Simulation summary

AlCa4CdPd4 in Pmmm; r2SCAN; mass per unit volume 5.395 g/cm3; average nearest-neighbor distance ⟨d_NN⟩ 2.808 Å; unit cell dimension a 4.314 Å; unit-cell parameter b 5.844 Å; c 8.858 Å; first-shell ⟨d⟩ at the Pd site 2.904 Å
BN in F-43m, Co migration by the interstitial mechanism, zinc-blende, charge 0, unpaired electrons: 1; r2SCAN; ΔE_m for 3D migration 0.86 eV
tetrairon nitride (100) [Pm-3m] grown on Nb3Te(100) [Pm-3n]; r²SCAN+rVV10; W_sep 4.00 J/m2; shortest interatomic distance across the interface 2.35 Å; work function difference (film minus the substrate) 0.74 eV
O2Si in R-3, holes; HSE06 with spin–orbit coupling (remark: The holes are so heavy that they may hop rather than move in bands, which the calculation assumes); thermoelectric power at 900 K and a carrier density of 1e+18 cm⁻³ 824 μV K⁻¹; thermoelectric power at 900 K and a carrier density of 1e+19 cm⁻³ 626 μV K⁻¹; thermoelectric power at 900 K and a carrier density of 1e+20 cm⁻³ 427 μV K⁻¹; thermoelectric power at 900 K and a carrier density of 1e+21 cm⁻³ 228 μV K⁻¹
Ag2CrFS2 in P-3m1; r²SCAN shifted to the HSE06 gap; refractive index perpendicular to the c axis at 589 nm 4.21; refractive index along the c axis at 589 nm 3.31
GaInTe4Zn in I-4; r²SCAN and r²SCAN+rVV10; n (E ⊥ c) 3.017; n_c 2.975
PbSe2Sn, atomically thin sheet, parallel bilayer, Pb-on-Sn stacking; HSE06 (remark: doubtful); work function 5.5 eV
BaCuS3Y(011) surface in Cmcm, Cu termination above S, from the bulk band edges; HSE06; surface electron affinity (EA) 3.8 eV